First-principles data

EuSe₂ (I4/mcm)
functional: r2SCANh
theoretical band gap: 0.81 eV

Zn₆IrRh (Pmm2)
functional: r2SCAN
states at the Fermi level per eV per atom of its element (Rh 4d): 0.52
states at the Fermi level per eV per atom of its element (Ir 5d): 0.55
states at the Fermi level per eV per atom of its element (Zn 3d): 0.009

Am₆NpO₁₂ (R3̄)
functional: r2SCAN+U
electrons per atom (filled shells, Np 6d): 1.5
band centre from the Fermi level (filled shells, Np 6d): -5.05 eV
electrons per atom (filled shells, Np 5f): 3.6
band centre from the Fermi level (filled shells, Np 5f): -2.41 eV
electrons per atom (filled shells, Am 6d): 1.2
band centre from the Fermi level (filled shells, Am 6d): -4.56 eV

Al₅NiPtRu₃ (P4mm)
functional: LDA
remark: doubtful: it includes the strain energy of another functional's geometry
formation energy: -0.75 eV/atom

Al₃InSb₄ (P4̄3m), V_In
functional: r2SCAN+rVV10 with HSE06 band edges
emission width at 300 K (electron capture at charge -1): 0.22 eV

56.1ZrO₂–13.4Sc₂O₃–22HfO₂–8.5Al₂O₃ glass (mol%)
functional: r2SCAN+rVV10
remark: a learned potential made the glass
density: 5.658 g/cm³
Young's modulus: 146.194 GPa
mean coordination of the cations: 6.082
mean bond length: 2.083 Å
formation energy: -3.648 eV/atom

Pu₂Pa₃O₉ (I4̄m2)
functional: r2SCAN
theoretical whole band gap of the insulating spin: 4.21 eV

PtSi deposited on GaAs(100)
functional: r2SCAN with HSE06 band edges
remark: this method failed a lab check: a barrier's change between two contacts on one III–V crystal; this method failed a lab check: a barrier's change between two nitrides or other such compounds on Si or Ge
electron barrier: 0.707 eV
hole barrier: 0.518 eV

FeRuSb4 (P2/m), 99Ru Mössbauer spectrum
functional: r2SCAN
isomer shift against Ru metal (Ru): -0.57 mm/s
quadrupole coupling (Ru): 1.01 mm/s
field gradient Vzz (Ru): 13.1 ×10²¹ V/m²
field gradient's asymmetry (Ru): 0.76

GaLa₄TeSe₂ (P2/m)
functional: r2SCAN+rVV10
mean interband ε2 from 800 to 2500 nm: 18

PdMnSr₂O₆ (R3̄)
functional: r2SCAN+U shifted to the HSE06 gap
refractive index at 589 nm (across c): 3.10
refractive index at 589 nm (along c): 3.20

GaSiTe₄ (I4̄)
functional: r2SCAN+rVV10
nearest neighbours (Si–Te): 2.52 Å
nearest neighbours (Ga–Te): 2.63 Å